## (110)-oriented HfTl₂O₃ surface [Cmcm]
r²SCAN+rVV10 results
E_surf: 0.35 J/m2

## (116)-oriented ZrSi₂ surface [P4₂/nmc]
r²SCAN results
E_surf: 1.61 J/m2

## (112̄0)-oriented Ca₃Ba₃Sb₂N₂ surface [P6₃/mmc]
r²SCAN+rVV10 results
E_surf: 0.77 J/m2

## (010)-oriented Ir₂LaB₂ surface [Fddd]
r²SCAN results
E_surf: 1.60 J/m2

## (102̄)-oriented Nb₁₀O₂₃ surface [C2/m]
r²SCAN results
E_surf: 0.82 J/m2

## (112̄0)-oriented AuInSb₂ surface [P3m1], 8.6 Å thick layer
PBEsol results
E_surf: 0.20 J/m2

## (010)-oriented BiP₅ surface [Cmc2₁]
r²SCAN+rVV10 results
E_surf: 0.19 J/m2

## V9TlSn2 [P-3c1], (0001) surface
r²SCAN results
E_surf: 2.13 J/m2

## (110)-oriented scheelite ZrGeO₄ surface, outermost layer O, subsurface O and ZrGe
r²SCAN results
E_surf: 1.55 J/m2

## (0001)-oriented Ga₂Au₂AgCa surface [P3̄m1], outermost layer half a layer of Ag, subsurface AuGa
r²SCAN results
E_surf: 0.88 J/m2

## (101)-oriented Rh₄Mn surface [I4/m]
r²SCAN results
E_surf: 2.46 J/m2

## CuAlSi2As4 [I-4], (001) surface
r²SCAN results
remark: may be polar
E_surf: 0.94 J/m2

## Sc2In4O9 [P-3c1], (01-11) surface
r²SCAN results
E_surf: 1.54 J/m2

## (101̄)-oriented MoTa₁₂O₃₃ surface [C2]
r²SCAN results
E_surf: 1.00 J/m2

## (010)-oriented TiCs₂O₃ surface [Cmce]
r²SCAN results
E_surf: 0.15 J/m2

## (110)-oriented MnTeO₃ surface [Pnma]
r²SCAN+U results
E_surf: 0.47 J/m2

## (010)-oriented Zr₄Sc₅N₁₀ surface [C2/m], outermost layer Zr4Sc5N10, subsurface Zr4Sc5N10
r²SCAN results
E_surf: 1.31 J/m2

## (311)-oriented Bi₄Ag₄Sr₃Ba surface [C2/m]
r²SCAN+rVV10 results
E_surf: 0.74 J/m2

## (331)-oriented vacancy-ordered double perovskite PdRb₂Br₆ surface [Fm3̄m], outermost layer 2 Br (out of RbBr₃), subsurface RbBr (out of RbBr₃) and Pd
r²SCAN+rVV10 results
E_surf: 0.22 J/m2

## (110)-oriented Bi₂Ba₂S₅ surface [C2/m], 9.7 Å thick layer
HISS+SOC results
remark: doubtful: it includes the strain energy of another functional's geometry
E_surf: 0.30 J/m2

## L12 Mn3Rh [Pm-3m], (110) surface, ending in half a plane of MnRh over 2 Mn
r²SCAN results
E_surf: 2.02 J/m2

## (101̄)-oriented Ca₂Sb₂S₅ surface [P2₁/c], outermost layer Sb₂S, subsurface S
r²SCAN+rVV10 results
E_surf: 0.63 J/m2

## (110)-oriented FeNd₃O₆ surface [Cmc2₁]
r²SCAN+U results
E_surf: 1.02 J/m2

## Zr4Ag [I4/m], (110) surface, 15.1 Å film
r²SCAN results
E_surf: 2.24 J/m2

## (112̄0)-oriented Sn₂ZnNi₄Y surface [R3̄m], 8.4 Å thick layer
LDA results
remark: doubtful: it includes the strain energy of another functional's geometry
E_surf: 1.76 J/m2

## (110)-oriented AlIn₄Mg₅ surface [P4/mmm], 6.8 Å thick layer
PET-OMAD-S (machine-learned potential) results
E_surf: 0.61 J/m2

## (101̄0)-oriented IrFeBiO₆ surface [P3̄1c], outermost layer BiO₂ (out of BiIrO₄), subsurface IrO₂ (out of BiIrO₄) and 2 O
r²SCAN results
E_surf: 0.85 J/m2

## ThCo3Si2 [P6/mmm], (30-31) surface
r²SCAN results
E_surf: 1.98 J/m2

## TiTa2Mo [Immm], (010) surface, 6.9 Å film
PET-MAD-S 1.6 (machine-learned potential) results
E_surf: 2.64 J/m2

## VPt7 [I4/mmm], (100) surface, 9.7 Å film
MEAM (force field) results
E_surf: 2.43 J/m2

## Ti3MoGa2 [P-3m1], (0001) surface
r²SCAN results
E_surf: 2.20 J/m2

## (100)-oriented Hf₂Ge surface [I4/mcm], outermost layer Hf, subsurface Ge
r²SCAN results
E_surf: 2.58 J/m2